Simulation summary

Task: estimate the r²SCAN result for V₂WRu₉ (space group R3m).
Answer: permittivity at 633 nm (ε1) -2.8 and permittivity at 633 nm (ε2) 47

Task: estimate the r²SCAN+rVV10 result for Sr₂Au₄GeSb₃ (space group P-4m2).
Answer: permittivity at 633 nm (ε1) 3.7 and permittivity at 633 nm (ε2) 16

Task: estimate the r²SCAN result for Ta₂Ni₂Ru (space group P4/mbm).
Answer: permittivity at 633 nm (ε1) 13 and permittivity at 633 nm (ε2) 24

Q: What does r²SCAN+rVV10 give for Sn₃Se₄ (space group C2/m)?
A: The permittivity at 633 nm (ε1) is 10 and the permittivity at 633 nm (ε2) is 6.5.

Task: estimate the r²SCAN result for CoNiP (space group Pnma).
Answer: permittivity at 633 nm (ε1) 2.4 and permittivity at 633 nm (ε2) 22

Q: What does r²SCAN+rVV10 give for Y6ScTe8 (space group Fm-3m)?
A: The permittivity at 633 nm (ε1) is 2.0 and the permittivity at 633 nm (ε2) is 2.5.

Q: What does r²SCAN give for ScRh₃Si₇ (space group R-3c)?
A: The permittivity at 633 nm (ε1) is 17 and the permittivity at 633 nm (ε2) is 20.

Q: What does r²SCAN give for BaNi₂P₃ (space group Cmcm)?
A: The permittivity at 633 nm (ε1) is -2.2 and the permittivity at 633 nm (ε2) is 16.

Q: What does r²SCAN give for ScAuGe (space group P-6m2)?
A: The permittivity at 633 nm (ε1) is 4.3 and the permittivity at 633 nm (ε2) is 19.

Task: estimate the r²SCAN+rVV10 result for SrLaTe₂ (space group R-3m).
Answer: permittivity at 633 nm (ε1) 3.0 and permittivity at 633 nm (ε2) 2.2

Task: estimate the r²SCAN result for Mg₃Ga₂Sn (space group P4/mmm).
Answer: permittivity at 633 nm (ε1) -12 and permittivity at 633 nm (ε2) 17

Task: estimate the r²SCAN result for SrCa₄Al₅Sn (space group P-6m2).
Answer: permittivity at 633 nm (ε1) 3.7 and permittivity at 633 nm (ε2) 23

Task: estimate the r²SCAN result for IrZnIn (space group Pmmm).
Answer: permittivity at 633 nm (ε1) -3.6 and permittivity at 633 nm (ε2) 4.8

Q: What does r²SCAN give for Nb₄ZnC₂ (space group Cmcm)?
A: The permittivity at 633 nm (ε1) is 3.5 and the permittivity at 633 nm (ε2) is 22.

Q: What does r²SCAN give for CeMg (space group P4/mmm)?
A: The permittivity at 633 nm (ε1) is -3.2 and the permittivity at 633 nm (ε2) is 16.

Task: estimate the r²SCAN result for Zr₃Tc (space group Immm).
Answer: permittivity at 633 nm (ε1) 5.2 and permittivity at 633 nm (ε2) 23

Task: estimate the r²SCAN result for Ti₅Sn₃Si (space group P6₃/mcm).
Answer: permittivity at 633 nm (ε1) 0.77 and permittivity at 633 nm (ε2) 19

Task: estimate the r²SCAN result for Ag3Zn2 (space group Immm).
Answer: permittivity at 633 nm (ε1) -16 and permittivity at 633 nm (ε2) 6.4

Task: estimate the r²SCAN result for TiGeSb (space group P4/nmm).
Answer: permittivity at 633 nm (ε1) 22 and permittivity at 633 nm (ε2) 24

Task: estimate the r²SCAN result for LaRuZn₁₁ (space group C2/m).
Answer: permittivity at 633 nm (ε1) -2.2 and permittivity at 633 nm (ε2) 23

Task: estimate the r²SCAN result for rock-salt YbS.
Answer: permittivity at 633 nm (ε1) 1.9 and permittivity at 633 nm (ε2) 4.5

Task: estimate the r²SCAN result for NiHf₂N₂ (space group I4/mmm).
Answer: permittivity at 633 nm (ε1) 2.8 and permittivity at 633 nm (ε2) 8.1

Q: What does r²SCAN give for Ca₆MgAl (space group I4/mmm)?
A: The permittivity at 633 nm (ε1) is -7.9 and the permittivity at 633 nm (ε2) is 5.0.

Q: What does r²SCAN give for Nb₄SiC₂ (space group Cmcm)?
A: The permittivity at 633 nm (ε1) is 0.65 and the permittivity at 633 nm (ε2) is 29.